β-Ga2O3(100) with an Au2Ga overlayer
functional: r2SCAN with HSE06 band edges
remark: this method failed its lab check
n-SBH: 0.38 eV
p-SBH: 3.81 eV

radium lutetium fluoride RaLu2F8 (C2/m, No. 12)
functional: r²SCAN
single-crystal elastic constant C46: -7.8 GPa

Ca2InGa2 intermetallic (Cmmm, No. 65)
functional: r²SCAN
interband contribution to ε2 at 0.5 eV: 36
interband contribution to ε2 at 0.75 eV: 16
interband contribution to ε2 at 1 eV: 15
interband contribution to ε2 at 1.25 eV: 18
interband contribution to ε2 at 1.5 eV: 17
interband contribution to ε2 at 2 eV: 19

manganese protactinium oxide MnPaO5 (C2/c, No. 15)
functional: r²SCAN
magnetic polarization J: 0.26 T
spin polarization of the density of states at the Fermi level: 99 %

InAl2P3 (Imm2)
functional: r2SCAN+rVV10
formation energy from the elements: -0.60 eV per atom

ilmenite-type ZnSnO3
functional: r²SCAN
1D u_rms(Zn) at 298 K: 0.084 Å
1D u_rms(Sn) at 298 K: 0.065 Å
1D u_rms(O) at 298 K: 0.078 Å

complex perovskite Ca3MgNb2O9
functional: r²SCAN
average volume of calcium atoms by Bader partitioning: 11.5 Å³
average volume of magnesium atoms by Bader partitioning: 4.6 Å³
average volume of niobium atoms by Bader partitioning: 8.8 Å³
average volume of oxygen atoms by Bader partitioning: 13.6 Å³

Ge1 S1 Se3 (P1, No. 1), spin-unpolarized
functional: r2SCAN+rVV10
volume: 26.5 Å³ per atom

yttrium iridium oxide Y5Ir2O12 (C2/m, No. 12), (100) surface plane, top layer 2 Y, then 2 O
functional: r²SCAN
scalar surface stress ½ Tr f (positive if tensile): -0.7 N/m

cristobalite-type PNO (I212121, No. 24), uniaxial strain ∥ [100]: -1.6%
functional: HSE06+BSE
Eb (lowest direct exciton): 0.988 eV
energy of the first bright exciton: 6.221 eV
n(589 nm) with excitonic effects: 1.866

an amorphous solid of 80.0% TeO2, 20.0% Li2O by moles
functional: r2SCAN+rVV10
remark: a learned potential made the glass
specific heat capacity in the harmonic approximation at 100 K: 0.205 J g⁻¹ K⁻¹
specific heat capacity in the harmonic approximation at 150 K: 0.289 J g⁻¹ K⁻¹
specific heat capacity in the harmonic approximation at 200 K: 0.353 J g⁻¹ K⁻¹
specific heat capacity in the harmonic approximation at 250 K: 0.400 J g⁻¹ K⁻¹
specific heat capacity in the harmonic approximation at room temperature: 0.435 J g⁻¹ K⁻¹
specific heat capacity in the harmonic approximation at 400 K: 0.479 J g⁻¹ K⁻¹

francium copper sulfide FrCuS (Cmcm, No. 63)
functional: DD-r2SCANH
theoretical lowest direct bandgap: 3.476 eV

LaYNi2Al4 intermetallic (Amm2, No. 38)
functional: r²SCAN
shortest Ni–Al bond length: 2.43 Å
shortest Y–Ni bond length: 2.92 Å
shortest La–Ni bond length: 2.95 Å

Cu2ScAlO4 (P-3m1)
functional: HSE
electronic part of the relative permittivity (εel): 4.63
n: 2.15
double refraction: 0.205
sub-gap reflectivity R: 0.133
electronic part of the polarisability (αel): 11.8 Å³ per formula unit

Al1 Mg1 O6 Sc1 Ti1 (R3, No. 146)
functional: r²SCAN
formation energy from the elements: -3.36 eV per atom

C6H12MnN8O2 (C2/c)
functional: r2SCAN with spin–orbit coupling
magneto-crystalline anisotropy energy density K_MCA: 0.0036 MJ/m³
E_MAE: 0.0062 meV per magnetic atom